Computed values

According to HSE06+SOC, orthorhombic Mg6Sn2Si (Immm) has a σc/τ (undoped, 300 K) of 0.0061 ×10¹⁸ per Ω m s, a σc/τ (undoped, 600 K) of 0.41 ×10¹⁸ per Ω m s and a σc/τ (undoped, 900 K) of 2.4 ×10¹⁸ per Ω m s.

At the r2SCAN+SOC level, Ag6MgF8 (R-3) (remark: The undoped crystal's own electrons and holes change the coefficient by 10 μV/K or more up to 10¹⁸ per cm³ at 600 K and up to 10²⁰ at 900 K, and the second set's often at heavier doping and lower temperature too. Those values, of which some even have their sign reversed, hang on the gap, and on giving electrons and holes the same relaxation time. r2SCAN usually makes a gap too narrow. HSE06 gives these bands a gap of 2.28 eV; The holes are so heavy that they may hop rather than move in bands, which the calculation assumes) shows a 600 K conductivity-to-relaxation-time ratio (undoped) of 0.0020 ×10¹⁸ per Ω m s and a 900 K conductivity-to-relaxation-time ratio (undoped) of 0.076 ×10¹⁸ per Ω m s.

At the r2SCAN+SOC level, chalcopyrite BeSnP2 shows an intrinsic electrical conductivity in the a direction divided by the relaxation time at 600 K of 9.1e-05 ×10¹⁸ per Ω m s, an intrinsic electrical conductivity in the a direction divided by the relaxation time at 900 K of 0.0083 ×10¹⁸ per Ω m s, a σc/τ (undoped, 600 K) of 3.9e-05 ×10¹⁸ per Ω m s and a σc/τ (undoped, 900 K) of 0.0038 ×10¹⁸ per Ω m s.

According to r2SCAN+SOC, wurtzite indium antimonide (P6_3mc) (remark: The undoped crystal's own electrons and holes change the coefficient by 10 μV/K or more up to 10¹⁹ per cm³ at 300 K, up to 10¹⁹ at 600 K and up to 10¹⁹ at 900 K, and the second set's often at heavier doping and lower temperature too. Those values, of which some even have their sign reversed, hang on the gap, and on giving electrons and holes the same relaxation time. r2SCAN can close a real gap. HSE06 gives these bands a gap of 0.12 eV) has a 300 K conductivity-to-relaxation-time ratio (undoped) of 0.31 ×10¹⁸ per Ω m s, a 600 K conductivity-to-relaxation-time ratio (undoped) of 0.89 ×10¹⁸ per Ω m s and a 900 K conductivity-to-relaxation-time ratio (undoped) of 1.7 ×10¹⁸ per Ω m s.

At the HSE06+SOC level, trigonal CaAg2Te2 (P-3m1) shows a 900 K conductivity-to-relaxation-time ratio (undoped) of 0.00019 ×10¹⁸ per Ω m s.

According to r2SCAN+SOC, rhombohedral AlSiS (R-3m) (remark: The undoped crystal's own electrons and holes change the coefficient by 10 μV/K or more up to 10¹⁸ per cm³ at 900 K, and the second set's often at heavier doping and lower temperature too. Those values hang on the gap, and on giving electrons and holes the same relaxation time. r2SCAN usually makes a gap too narrow. HSE06 gives these bands a gap of 1.47 eV) has an intrinsic electrical conductivity in the a direction divided by the relaxation time at 600 K of 0.00033 ×10¹⁸ per Ω m s, an intrinsic electrical conductivity in the a direction divided by the relaxation time at 900 K of 0.020 ×10¹⁸ per Ω m s, a σc/τ (undoped, 600 K) of 9.3e-05 ×10¹⁸ per Ω m s and a σc/τ (undoped, 900 K) of 0.0056 ×10¹⁸ per Ω m s.

According to r2SCAN+SOC, orthorhombic Nb2C (diniobium carbide) (Pnma) (remark: The undoped crystal's own electrons and holes change the coefficient by 10 μV/K or more up to 10²¹ per cm³ at 300 K, up to 10²¹ at 600 K and up to 10²¹ at 900 K, and the second set's often at heavier doping and lower temperature too. Those values, of which some even have their sign reversed, hang on the overlap, and on giving electrons and holes the same relaxation time. r2SCAN can close a real gap) has a σc/τ (undoped, 300 K) of 120 ×10¹⁸ per Ω m s, a σc/τ (undoped, 600 K) of 130 ×10¹⁸ per Ω m s and a σc/τ (undoped, 900 K) of 140 ×10¹⁸ per Ω m s.

According to r2SCAN+SOC, SrAgAs (P63/mmc) (remark: The undoped crystal's own electrons and holes change the coefficient by 10 μV/K or more up to 10¹⁸ per cm³ at 300 K, up to 10¹⁹ at 600 K and up to 10¹⁹ at 900 K, and the second set's often at heavier doping and lower temperature too. Those values, of which some even have their sign reversed, hang on the gap, and on giving electrons and holes the same relaxation time. r2SCAN usually makes a gap too narrow. HSE06 gives these bands a gap of 0.32 eV) has an intrinsic electrical conductivity in the a direction divided by the relaxation time at room temperature of 0.26 ×10¹⁸ per Ω m s, an intrinsic electrical conductivity in the a direction divided by the relaxation time at 600 K of 1.1 ×10¹⁸ per Ω m s, an intrinsic electrical conductivity in the a direction divided by the relaxation time at 900 K of 2.3 ×10¹⁸ per Ω m s, a σc/τ (undoped, 300 K) of 0.021 ×10¹⁸ per Ω m s, a σc/τ (undoped, 600 K) of 0.12 ×10¹⁸ per Ω m s and a σc/τ (undoped, 900 K) of 0.31 ×10¹⁸ per Ω m s.

At the r2SCAN+SOC level, tetragonal Ca4Bi2Te (I-42d) (remark: The undoped crystal's own electrons and holes change the coefficient by 10 μV/K or more up to 10¹⁸ per cm³ at 900 K, and the second set's often at heavier doping and lower temperature too. Those values hang on the gap, and on giving electrons and holes the same relaxation time. r2SCAN usually makes a gap too narrow. HSE06 gives these bands a gap of 1.19 eV) shows an intrinsic electrical conductivity in the a direction divided by the relaxation time at 600 K of 0.00072 ×10¹⁸ per Ω m s, an intrinsic electrical conductivity in the a direction divided by the relaxation time at 900 K of 0.030 ×10¹⁸ per Ω m s, a σc/τ (undoped, 600 K) of 0.00052 ×10¹⁸ per Ω m s and a σc/τ (undoped, 900 K) of 0.025 ×10¹⁸ per Ω m s.

At the HSE06+SOC level, kermesite (antimony oxysulfide) shows a 900 K conductivity-to-relaxation-time ratio (undoped) of 8.6e-05 ×10¹⁸ per Ω m s.

According to r2SCAN+SOC, orthorhombic Sr2MgSb2 (Cmc2_1) (remark: The undoped crystal's own electrons and holes change the coefficient by 10 μV/K or more up to 10¹⁸ per cm³ at 900 K, and the second set's often at heavier doping and lower temperature too. Those values hang on the gap, and on giving electrons and holes the same relaxation time. r2SCAN usually makes a gap too narrow. HSE06 gives these bands a gap of 1.17 eV) has a 600 K conductivity-to-relaxation-time ratio (undoped) of 0.00019 ×10¹⁸ per Ω m s and a 900 K conductivity-to-relaxation-time ratio (undoped) of 0.010 ×10¹⁸ per Ω m s.

At the r2SCAN+SOC level, tetragonal Zn2SnSiAs4 (I-4) (remark: The undoped crystal's own electrons and holes change the coefficient by 10 μV/K or more up to 10¹⁸ per cm³ at 900 K, and the second set's often at heavier doping and lower temperature too. Those values hang on the gap, and on giving electrons and holes the same relaxation time. r2SCAN usually makes a gap too narrow. HSE06 gives these bands a gap of 1.31 eV) shows a 600 K conductivity-to-relaxation-time ratio (undoped) of 0.00057 ×10¹⁸ per Ω m s and a 900 K conductivity-to-relaxation-time ratio (undoped) of 0.021 ×10¹⁸ per Ω m s.

According to HSE06+SOC, orthorhombic Ca2ZnP2 (Cmc2_1) has a 900 K conductivity-to-relaxation-time ratio (undoped) of 0.00016 ×10¹⁸ per Ω m s.

At the HSE06+SOC level, cubic perovskite rubidium lead trichloride (Pm-3m) shows a 900 K conductivity-to-relaxation-time ratio (undoped) of 0.00049 ×10¹⁸ per Ω m s.

At the r2SCAN+SOC level, monoclinic BiSb3Te3S3 (Cm) (remark: The undoped crystal's own electrons and holes change the coefficient by 10 μV/K or more up to 10¹⁸ per cm³ at 300 K, up to 10¹⁹ at 600 K and up to 10¹⁹ at 900 K, and the second set's often at heavier doping and lower temperature too. Those values, of which some even have their sign reversed, hang on the gap, and on giving electrons and holes the same relaxation time. r2SCAN usually makes a gap too narrow. HSE06 gives these bands a gap of 0.27 eV) shows an intrinsic conductivity normalised by the scattering time τ along the axis of highest σ at room temperature of 0.067 ×10¹⁸ per Ω m s, an intrinsic conductivity normalised by the scattering time τ along the axis of highest σ at 600 K of 0.62 ×10¹⁸ per Ω m s, an intrinsic conductivity normalised by the scattering time τ along the axis of highest σ at 900 K of 1.9 ×10¹⁸ per Ω m s, an intrinsic conductivity per relaxation time σ/τ at room temperature along the second most conductive axis of 0.045 ×10¹⁸ per Ω m s, an intrinsic conductivity per relaxation time σ/τ at 600 K along the second most conductive axis of 0.42 ×10¹⁸ per Ω m s and an intrinsic conductivity per relaxation time σ/τ at 900 K along the second most conductive axis of 1.3 ×10¹⁸ per Ω m s.

At the r2SCAN+SOC level, SrAg2GeSe4 (I222) (remark: The undoped crystal's own electrons and holes change the coefficient by 10 μV/K or more up to 10¹⁹ per cm³ at 600 K and up to 10¹⁹ at 900 K, and the second set's often at heavier doping and lower temperature too. Those values hang on the gap, and on giving electrons and holes the same relaxation time. r2SCAN usually makes a gap too narrow. HSE06 gives these bands a gap of 0.73 eV) shows an intrinsic electrical conductivity in the a direction divided by the relaxation time at room temperature of 0.0070 ×10¹⁸ per Ω m s, an intrinsic electrical conductivity in the a direction divided by the relaxation time at 600 K of 0.28 ×10¹⁸ per Ω m s, an intrinsic electrical conductivity in the a direction divided by the relaxation time at 900 K of 1.2 ×10¹⁸ per Ω m s, an intrinsic b-axis conductivity per unit relaxation time (σb/τ) at room temperature of 0.0059 ×10¹⁸ per Ω m s, an intrinsic b-axis conductivity per unit relaxation time (σb/τ) at T = 600 K of 0.23 ×10¹⁸ per Ω m s and an intrinsic b-axis conductivity per unit relaxation time (σb/τ) at T = 900 K of 1.0 ×10¹⁸ per Ω m s.

According to HSE06+SOC, orthorhombic IrSbSe (Pca2_1) has a 900 K conductivity-to-relaxation-time ratio (undoped) of 0.00068 ×10¹⁸ per Ω m s.

According to HSE06+SOC, tetragonal BeSiSb2 (I-42d) has a 600 K conductivity-to-relaxation-time ratio (undoped) of 0.0037 ×10¹⁸ per Ω m s and a 900 K conductivity-to-relaxation-time ratio (undoped) of 0.076 ×10¹⁸ per Ω m s.

At the r2SCAN+SOC level, orthorhombic WGe2 (tungsten digermanide) (Pnma) (remark: The undoped crystal's own electrons and holes change the coefficient by 10 μV/K or more up to 10²¹ per cm³ at 300 K, up to 10²¹ at 600 K and up to 10²¹ at 900 K, and the second set's often at heavier doping and lower temperature too. Those values hang on the overlap, and on giving electrons and holes the same relaxation time. HSE06 gives these bands no gap) shows a 300 K conductivity-to-relaxation-time ratio (undoped) of 40 ×10¹⁸ per Ω m s, a 600 K conductivity-to-relaxation-time ratio (undoped) of 43 ×10¹⁸ per Ω m s and a 900 K conductivity-to-relaxation-time ratio (undoped) of 46 ×10¹⁸ per Ω m s.

At the HSE06+SOC level, CdI2-type zirconium ditelluride shows a 300 K conductivity-to-relaxation-time ratio (undoped) of 62 ×10¹⁸ per Ω m s, a 600 K conductivity-to-relaxation-time ratio (undoped) of 64 ×10¹⁸ per Ω m s and a 900 K conductivity-to-relaxation-time ratio (undoped) of 68 ×10¹⁸ per Ω m s.

At the HSE06+SOC level, HgCdS2 (P3m1) shows a 900 K conductivity-to-relaxation-time ratio (undoped) of 0.0046 ×10¹⁸ per Ω m s.

At the r2SCAN+SOC level, orthorhombic Li4Sr3Sb4 (Immm) (remark: The undoped crystal's own electrons and holes change the coefficient by 10 μV/K or more up to 10²⁰ per cm³ at 300 K, up to 10²¹ at 600 K and up to 10²¹ at 900 K, and the second set's often at heavier doping and lower temperature too. Those values, of which some even have their sign reversed, hang on the overlap, and on giving electrons and holes the same relaxation time. r2SCAN can close a real gap. HSE06 gives these bands no gap) shows a σc/τ (undoped, 300 K) of 5.4 ×10¹⁸ per Ω m s, a σc/τ (undoped, 600 K) of 5.4 ×10¹⁸ per Ω m s and a σc/τ (undoped, 900 K) of 5.8 ×10¹⁸ per Ω m s.

At the HSE06+SOC level, kravtsovite (PdAg2S) shows a σc/τ (undoped, 300 K) of 180 ×10¹⁸ per Ω m s, a σc/τ (undoped, 600 K) of 180 ×10¹⁸ per Ω m s and a σc/τ (undoped, 900 K) of 180 ×10¹⁸ per Ω m s.

At the r2SCAN+SOC level, monoclinic SnGe3S4 (Pm) (remark: The undoped crystal's own electrons and holes change the coefficient by 10 μV/K or more up to 10¹⁸ per cm³ at 900 K, and the second set's often at heavier doping and lower temperature too. Those values hang on the gap, and on giving electrons and holes the same relaxation time. r2SCAN usually makes a gap too narrow. HSE06 gives these bands a gap of 1.45 eV) shows a 600 K conductivity-to-relaxation-time ratio (undoped) of 7.2e-05 ×10¹⁸ per Ω m s and a 900 K conductivity-to-relaxation-time ratio (undoped) of 0.0073 ×10¹⁸ per Ω m s.

At the HSE06+SOC level, HfAuIn (F-43m) shows a 300 K conductivity-to-relaxation-time ratio (undoped) of 0.00022 ×10¹⁸ per Ω m s, a 600 K conductivity-to-relaxation-time ratio (undoped) of 0.080 ×10¹⁸ per Ω m s and a 900 K conductivity-to-relaxation-time ratio (undoped) of 0.72 ×10¹⁸ per Ω m s.

At the r2SCAN+SOC level, orthorhombic ZrSnS3 (Pnma) (remark: The undoped crystal's own electrons and holes change the coefficient by 10 μV/K or more up to 10¹⁸ per cm³ at 900 K, and the second set's often at heavier doping and lower temperature too. Those values hang on the gap, and on giving electrons and holes the same relaxation time. r2SCAN usually makes a gap too narrow. HSE06 gives these bands a gap of 1.52 eV) shows a 600 K conductivity-to-relaxation-time ratio (undoped) of 0.00016 ×10¹⁸ per Ω m s and a 900 K conductivity-to-relaxation-time ratio (undoped) of 0.010 ×10¹⁸ per Ω m s.

According to r2SCAN+SOC, ilmenite-type TiSnO3 has an intrinsic electrical conductivity in the a direction divided by the relaxation time at 900 K of 0.0084 ×10¹⁸ per Ω m s and a σc/τ (undoped, 900 K) of 0.0054 ×10¹⁸ per Ω m s.

According to HSE06+SOC, LaAlTe2 (Pm) has a smallest eigenvalue of the σ/τ tensor at zero doping and 300 K of 1.1e-05 ×10¹⁸ per Ω m s, a smallest eigenvalue of the σ/τ tensor at zero doping and 600 K of 0.0069 ×10¹⁸ per Ω m s and a smallest eigenvalue of the σ/τ tensor at zero doping and 900 K of 0.079 ×10¹⁸ per Ω m s.

According to r2SCAN+SOC, orthorhombic NbNiAs (Pnma) (remark: The undoped crystal's own electrons and holes change the coefficient by 10 μV/K or more up to 10²¹ per cm³ at 300 K, up to 10²¹ at 600 K and up to 10²¹ at 900 K, and the second set's often at heavier doping and lower temperature too. Those values, of which some even have their sign reversed, hang on the overlap, and on giving electrons and holes the same relaxation time. r2SCAN can close a real gap. HSE06 gives these bands no gap) has a 300 K conductivity-to-relaxation-time ratio (undoped) of 77 ×10¹⁸ per Ω m s, a 600 K conductivity-to-relaxation-time ratio (undoped) of 93 ×10¹⁸ per Ω m s and a 900 K conductivity-to-relaxation-time ratio (undoped) of 110 ×10¹⁸ per Ω m s.

At the HSE06+SOC level, monoclinic MgSb4Se7 (C2/m) shows a 300 K conductivity-to-relaxation-time ratio (undoped) of 1.2e-05 ×10¹⁸ per Ω m s, a 600 K conductivity-to-relaxation-time ratio (undoped) of 0.014 ×10¹⁸ per Ω m s and a 900 K conductivity-to-relaxation-time ratio (undoped) of 0.19 ×10¹⁸ per Ω m s.

At the HSE06+SOC level, kesterite Cu2ZnGeTe4 shows an intrinsic electrical conductivity in the a direction divided by the relaxation time at room temperature of 0.0011 ×10¹⁸ per Ω m s, an intrinsic electrical conductivity in the a direction divided by the relaxation time at 600 K of 0.11 ×10¹⁸ per Ω m s, an intrinsic electrical conductivity in the a direction divided by the relaxation time at 900 K of 0.70 ×10¹⁸ per Ω m s, a σc/τ (undoped, 300 K) of 0.00096 ×10¹⁸ per Ω m s, a σc/τ (undoped, 600 K) of 0.099 ×10¹⁸ per Ω m s and a σc/τ (undoped, 900 K) of 0.58 ×10¹⁸ per Ω m s.

At the HSE06+SOC level, cubic PbSn3Te4 (Pm-3m) shows a 300 K conductivity-to-relaxation-time ratio (undoped) of 4.1 ×10¹⁸ per Ω m s, a 600 K conductivity-to-relaxation-time ratio (undoped) of 5.5 ×10¹⁸ per Ω m s and a 900 K conductivity-to-relaxation-time ratio (undoped) of 8.0 ×10¹⁸ per Ω m s.